Q: What does r²SCAN+U give for monoclinic AcCrSbO6 (Cc, monoclinic)?
A: The conventional cell volume is 501.1 Å³ and the number of atoms in the cell is 36.

Task: estimate the DFT-PBEsol result for tetragonal Cs3RbTe2 (P-4m2, tetragonal).
Answer: conventional cell volume 331.2 Å³ and number of formula units Z 1

Task: estimate the DFT (r2SCAN) result for tetragonal Cs3AlH4I2 (P4/nbm, tetragonal).
Answer: conventional cell volume (20 atoms) 628.6 Å³

Task: estimate the hybrid DFT (HSE06) result for rhombohedral NaPt2Te3 (R-3m, rhombohedral).
Answer: conventional cell volume (hexagonal axes) 1022 Å³, number of atoms in the cell 36 and volume per atom 28.38 Å³

Task: estimate the DFT (r2SCAN) result for monoclinic ScIn(AsO4)2 (P21/c, monoclinic).
Answer: conventional cell volume 317.5 Å³ and number of formula units Z 2

Task: estimate the PET-MAD-S 1.6 (machine-learned potential) result for RuCuAl (P4/nmm).
Answer: conventional cell volume 76.87 Å³ and number of formula units Z 2

Q: What does DFT (r2SCAN) give for hexagonal Hf3TaBe4Ge4 (P-6m2, hexagonal)?
A: The conventional cell volume (12 atoms) is 171.7 Å³ and the volume per atom is 14.31 Å³.

Q: What does PBE+D3 give for orthorhombic GeSiCSn (Pmm2, orthorhombic)?
A: The conventional cell volume (Z = 1) is 73.69 Å³.